First-principles data

We ran GW (G0W0@PBEsol) on antifluorite sodium sulfide and found that its computed band-gap energy is 4.23 eV.